{"compound": "La₃Si₆N₁₁", "space_group": "No. 100", "system": "site: La1", "method": "r²SCAN+U ΔSCF, scaled to measurement", "estimated lowest 4f→5d absorption energy of Ce³⁺ [eV]": 2.75}